With r2SCAN, we obtain for LaAu3Si2 in C2/m a density ρ of 11.02 g/cc, an energy above the convex hull of competing phases of 39 meV per atom, a cohesion energy of 4.48 eV/atom and a DOS(E_F) of 0.32 per eV per atom. Calculations on BrSTi in Pmmn, #59 with rev-vdW-DF2 yield a density ρ of 4.15 g/cc, an energy above the convex hull of competing phases of 6 meV per atom and a DOS(E_F) of 0.51 per eV per atom.